Calculated properties

| formula | space group | functional | unit cell volume [Å³] | number of atoms in the cell |
|---|---|---|---|---|
| Co5Si3 | Cmmm | PET-OMat-S (machine-learned potential) | 169.4 | 16 |